[r2SCAN+rVV10] cubic Cu (111) on a rhombohedral Bi2Te3 (0001) substrate (remark: this method failed a lab check: work of separation): work of separation W_sep = 1.08 J/m²
[hybrid DFT (HSE06)] MnTe2S6 [C2/m], (100) surface, ending in S over Te, from the bulk band edges: surface IP = 5.91 eV